DFT results

Dy6Nb5S16 [Cm] by DFT-r2SCAN → cell volume (Z = 2) 1042 Å³
orthorhombic K2PdSe10 [Pbam] by SCAN → cell volume (52 atoms) 1554 Å³, volume per atom 29.88 Å³
marcasite-type FeP2 [Pnnm] by DFT-PBE → cell volume (Z = 2) 76.89 Å³, volume per atom 12.82 Å³
rhombohedral barium titanium oxide by vdW-DF-C09 → cell volume (hexagonal axes, Z = 3) 190.8 Å³
monoclinic CaGaTaO5 [C2/c] by MACE-MPA-0 (machine-learned potential) → cell volume (Z = 4) 432.1 Å³
tetragonal InAlP2 [P-4m2] by DFT-r2SCAN → cell volume 91.84 Å³, number of formula units Z 1, volume per atom 22.96 Å³
monoclinic TaSi6CGe6 [Cm] by GFN1-xTB (tight binding) → cell volume (Z = 2) 576.7 Å³
ScCoNi4 [F-43m] by DFT-r2SCAN → cell volume 294.2 Å³, number of formula units Z 4
cubic CuIn2 [Fm-3m] by DFT (LDA) → cell volume 235.0 Å³, number of formula units Z 4
tetragonal Nb2ReZn [P4/mmm] by MS0 → cell volume 63.56 Å³, number of formula units Z 1, volume per atom 15.89 Å³
orthorhombic K2TlBr3 [Immm] by vdW-DF2 → cell volume 464.9 Å³, number of atoms in the cell 12, volume per atom 38.74 Å³
hexagonal PbSiC2 [P63mc] by revPBE+D3 → cell volume 113.2 Å³, number of atoms in the cell 8
Ag2ZnSiS4 [Pc] by DFT-r2SCAN → cell volume 333.5 Å³, number of formula units Z 2
orthorhombic ordered Si0.5Ge0.375Sn0.125 [Pmm2] by LAK → cell volume (8 atoms) 188.2 Å³
In3Pb [Cmmm] by DFT-PBEsol → cell volume 214.3 Å³, number of formula units Z 2
TiMoN [I-4m2] by DFT-PBE → cell volume 144.8 Å³, number of formula units Z 4
monoclinic Rb3TaCl2F6 [C2/m] by DFT-r2SCAN → cell volume 615.1 Å³, number of atoms in the cell 24
tetragonal PdAuIn2 [P4/mmm] by DFT-r2SCAN → cell volume (Z = 1) 74.84 Å³
tetragonal RhAg8 [I4/mmm] by DFT-HSE06 → cell volume (18 atoms) 308.6 Å³, volume per atom 17.15 Å³
pseudo-hollandite TlCr5Se8 by revTPSS → cell volume (28 atoms) 572.9 Å³, volume per atom 20.46 Å³
tetragonal SrRu2Ga2 [I4/mmm] by MS2 → cell volume (10 atoms) 188.7 Å³
Ti6NiBi2 [P-62m] by DFT-r2SCAN → cell volume (9 atoms) 164.5 Å³
θ-tantalum mononitride by SevenNet-l3i5 (machine-learned potential) → cell volume 21.92 Å³, number of formula units Z 1, volume per atom 10.96 Å³
monoclinic ordered Ba0.25Sr0.75ZnIn [Pm] by DFT-r2SCAN → cell volume (12 atoms) 328.3 Å³
rhombohedral SrNiCl6 [R-3] by DFT-PBEsol → cell volume (hexagonal axes) 561.1 Å³, number of atoms in the cell 24
Zn2In3AlO8 [R-3m] by DFT-r2SCAN → cell volume (hexagonal axes) 499.3 Å³, number of formula units Z 3
dolomite-type CaB2SnO6 by SevenNet-0 (machine-learned potential) → cell volume (hexagonal axes, 30 atoms) 341.9 Å³, volume per atom 11.40 Å³
rhombohedral Ga7PAs5Sb [R3m] by DFT-PBEsol → cell volume (hexagonal axes) 970.8 Å³, number of atoms in the cell 42
trigonal Hg2Cd4SeTe5 [P3m1] by DFT (LDA) → cell volume 382.3 Å³, number of atoms in the cell 12, volume per atom 31.86 Å³
orthorhombic Rb2Hg2Bi [Immm] by r²SCAN+rVV10 → cell volume 362.8 Å³, number of atoms in the cell 10
orthorhombic Cs2AcYTe4 [Imm2] by DFT-r2SCAN → cell volume 1383 Å³, number of atoms in the cell 32
rhombohedral NaInO2 (sodium indate) [R-3m] by SevenNet-l3i5 (machine-learned potential) → cell volume (hexagonal axes, Z = 3) 155.4 Å³, volume per atom 12.95 Å³